Simulation summary

We ran LDA on WV3Se8 [No. 8] and found that its total magnetic moment is 0.00 μB per formula unit.

We ran r²SCAN on Hf4Zr15N20 [No. 164] and found that its total magnetic moment is 0.00 μB per formula unit.

When Li3AgCr2O8 [No. 5] is calculated with r²SCAN, the total magnetic moment is 0.00 μB per formula unit.

We ran HSE on FeCoPd4 [No. 11] (remark: another spin order may be lower) and found that its total magnetic moment is 6.68 μB per formula unit.